First-principles data

r2SCAN run on La6Mg22Al (Fm-3m) finished: intraband plasma frequency = 2.02 eV, root-mean-square Fermi velocity = 2.24 ×10⁵ m/s, ρ0 × λ = 31.2 ×10⁻¹⁶ Ω m²
r2SCAN run on CeW2Si2C (P4/mmm) finished: intraband plasma frequency = 2.83 eV, root-mean-square Fermi velocity = 3.54 ×10⁵ m/s, ρ0 × λ = 23.2 ×10⁻¹⁶ Ω m², minimum plasma frequency = 2.67 eV, maximum plasma frequency = 2.90 eV, ρλ product along the best axis = 21.6 ×10⁻¹⁶ Ω m²
r2SCAN run on ZrAgZn (P63/mmc) finished: intraband plasma frequency = 4.64 eV, root-mean-square Fermi velocity = 5.62 ×10⁵ m/s, ρ0 × λ = 13.5 ×10⁻¹⁶ Ω m², minimum plasma frequency = 2.63 eV, maximum plasma frequency = 7.12 eV, ρλ product along the best axis = 6.05 ×10⁻¹⁶ Ω m²